## AgCd<sub>2</sub>OH<sub>3</sub> [No. 123]
MACE-MPA-0 (machine-learned potential) results
unit cell volume: 93.22 Å³
number of formula units Z: 1

## tetragonal CHN [No. 107]
rVV10 results
volume of the conventional unit cell (Z = 2): 74.47 Å³

## Mo<sub>2</sub>OsB<sub>2</sub> [No. 58]
r²SCAN results
cell volume (20 atoms): 222.0 Å³

## Ag<sub>3</sub>Cd<sub>2</sub>BiO<sub>6</sub> [No. 12]
r²SCAN results
unit cell volume (Z = 2): 376.7 Å³
volume per atom: 15.70 Å³